Calculated properties

r2SCAN gives Ni3CuH2 [Cmmm] a volume of the conventional unit cell (Z = 2) of 94.32 Å³.